Simulation summary

- Si0.53125Ge0.375Sn0.09375/Ge heterojunction (substrate: Si0.5Ge0.5(110)): HSE06+SOC conduction band offset (Ge relative to Si0.53125Ge0.375Sn0.09375) 0.216 eV, valence band offset (Si0.53125Ge0.375Sn0.09375 relative to Ge) -0.330 eV, calculated bandgap of Si0.53125Ge0.375Sn0.09375 0.663 eV, calculated bandgap of Ge 0.548 eV
- Zn0.1875Cd0.8125Se/Zn0.125Cd0.8125Mg0.0625S0.4375Se0.5625 heterojunction (substrate: Zn0.25Cd0.75Se(001)): HSE06+SOC conduction band offset (Zn0.125Cd0.8125Mg0.0625S0.4375Se0.5625 relative to Zn0.1875Cd0.8125Se) 0.102 eV, valence band offset (Zn0.1875Cd0.8125Se relative to Zn0.125Cd0.8125Mg0.0625S0.4375Se0.5625) 0.198 eV, calculated bandgap of Zn0.1875Cd0.8125Se 1.49 eV, calculated bandgap of Zn0.125Cd0.8125Mg0.0625S0.4375Se0.5625 1.79 eV
- InAs/GaAs0.3125Sb0.6875 on InAs(001): HSE06+SOC conduction band offset (GaAs0.3125Sb0.6875 relative to InAs) 0.553 eV, valence band offset (InAs relative to GaAs0.3125Sb0.6875) -0.500 eV, calculated bandgap of InAs 0.300 eV, calculated bandgap of GaAs0.3125Sb0.6875 0.353 eV
- CdSe/Hg0.3125Zn0.6875Se0.375Te0.625 on ZnTe(001): HSE06+SOC conduction band offset (Hg0.3125Zn0.6875Se0.375Te0.625 relative to CdSe) 0.314 eV, valence band offset (CdSe relative to Hg0.3125Zn0.6875Se0.375Te0.625) -0.714 eV, calculated bandgap of CdSe 1.38 eV, calculated bandgap of Hg0.3125Zn0.6875Se0.375Te0.625 0.982 eV
- SrZrO3/BaTiO3 heterojunction (substrate: BaTiO3(001)): a dielectric-dependent hybrid+SOC (remark: this method failed a lab check: barrier for electrons) conduction band offset (BaTiO3 relative to SrZrO3) -1.876 eV
- In0.125Al0.875N/In0.125Ga0.875N heterojunction (substrate: GaN(0001)): HSE06+SOC conduction band offset (In0.125Ga0.875N relative to In0.125Al0.875N) -0.995 eV, calculated bandgap of In0.125Al0.875N 4.338 eV, calculated bandgap of In0.125Ga0.875N 2.746 eV
- In0.125Ga0.875As0.125Sb0.875/In0.125Ga0.875Sb heterojunction (substrate: GaSb(001)): HSE06+SOC conduction band offset (In0.125Ga0.875Sb relative to In0.125Ga0.875As0.125Sb0.875) 0.121 eV, valence band offset (In0.125Ga0.875As0.125Sb0.875 relative to In0.125Ga0.875Sb) -0.0723 eV, calculated bandgap of In0.125Ga0.875As0.125Sb0.875 0.404 eV, calculated bandgap of In0.125Ga0.875Sb 0.453 eV
- GaAs0.5625P0.4375/In0.0625Al0.8125Ga0.125P heterojunction (substrate: GaP(001)): HSE06+SOC conduction band offset (In0.0625Al0.8125Ga0.125P relative to GaAs0.5625P0.4375) -0.479 eV, valence band offset (GaAs0.5625P0.4375 relative to In0.0625Al0.8125Ga0.125P) 0.877 eV, calculated bandgap of GaAs0.5625P0.4375 1.764 eV, calculated bandgap of In0.0625Al0.8125Ga0.125P 2.162 eV